{"compound": "AgSnO(AsO4)", "space_group": "C2/c", "system": "Al on Sn's site, in equilibrium with the phases into which the crystal would decompose", "method": "r2SCAN with HSE06 band edges", "remark": "further charges may be stable", "charge-state -1 formation energy (EF at the VB maximum) [eV]": 2.21}
{"compound": "monoclinic Li2YScSeS3", "space_group": "Pm, no. 6", "method": "EV93", "harmonic average of the effective mass of holes over crystal directions [m_e]": 0.865}
{"compound": "tetragonal HfTa4Mn5", "space_group": "P4/mmm, no. 123", "method": "r2SCAN", "absorption cross section per unit volume of a small sphere in water from 400 to 700 nm [μm²/μm³]": 6.9, "absorption cross section per unit volume of a small sphere in water from 700 to 1350 nm [μm²/μm³]": 2.9}
{"compound": "tetragonal ordered Hg0.25Cd0.75Te", "space_group": "P-4m2, no. 115", "system": "Li_{Cd} center, 1d position, fractional coordinates 0, 0, 0.5, optimal growth conditions for forming this defect", "method": "r2SCAN+rVV10 with HSE06 band edges", "charge-state +1 formation energy (EF at the VB maximum) [eV]": 1.32, "charge-state 0 formation energy (EF at the VB maximum) [eV]": 0.75, "charge-state -1 formation energy (EF at the VB maximum) [eV]": 0.78}
{"compound": "monoclinic Na2NiIrO4", "space_group": "P2/m, no. 10", "method": "r2SCAN+U", "calculated Eg^dir [eV]": 0.40}
{"compound": "rhombohedral TaRu3O8", "space_group": "R-3, no. 148", "method": "PBEsol", "lowest optical phonon frequency at Γ (imaginary shown as negative) [cm^-1]": -80.68}
{"compound": "SrPd2(100) on a ThP(100) substrate", "method": "r2SCAN+rVV10", "interfacial work of separation [J/m²]": 2.00, "smallest cross-interface atomic separation [angstrom]": 2.42, "interfacial contact potential [eV]": 0.981}
{"compound": "monoclinic K2UO2Se2", "space_group": "C2/m, no. 12", "method": "r2SCAN", "mean atoms-in-molecules (AIM) charge on K [e]": 0.85, "mean atoms-in-molecules (AIM) charge on U [e]": 2.57, "mean atoms-in-molecules (AIM) charge on O [e]": -1.03, "mean atoms-in-molecules (AIM) charge on Se [e]": -1.10}
{"compound": "rhombohedral YSc2Fe9", "space_group": "R-3m, no. 166", "method": "r2SCAN", "Vzz at the Y nucleus [×10²¹ V/m²]": 5.77, "ηQ(Y)": 0.00, "Vzz at the Sc nucleus [×10²¹ V/m²]": 0.51, "ηQ(Sc)": 0.00, "Sc quadrupolar coupling constant CQ (absolute value) [MHz]": 2.72, "highest pure quadrupole resonance frequency of scandium [MHz]": 0.582}
{"compound": "triclinic Sr2FeIrO6", "space_group": "P-1, no. 2", "system": "double counting: following, kelvin: 600", "method": "PBEsol+DMFT at 600 K, paramagnetic", "DMFT spectral gap in the paramagnetic state [eV]": 0.0, "largest long-lived local moment along one axis in paramagnetic DMFT [μ_B]": 4.56, "largest instantaneous local magnetic moment along one axis from DMFT [μ_B]": 4.61}
{"compound": "triclinic BaIn(BF4)F2", "space_group": "P1, no. 1", "method": "r2SCAN", "high-frequency relative permittivity": 2.56, "lattice contribution to the permittivity ε_latt": 6.18, "optical refractive index": 1.60, "refractive index anisotropy (Δn)": 0.024, "below-bandgap Fresnel reflectance": 0.053, "electronic dipole polarizability [Å³ per formula unit]": 11.8}
{"compound": "LiNaNb2O6", "space_group": "Pmm2", "method": "r2SCAN", "remark": "doubtful", "conduction-band effective mass [m_e]": 0.50}